Calculated properties

Calculations on monoclinic PtSnS$_{2}$Se$_{2}$ (C2/m) (+1.6% strain applied along the [001] axis) with HSE06+D3(BJ) (remark: without LO-TO splitting) yield an ω$_{max}$(Γ) of 336 1/cm.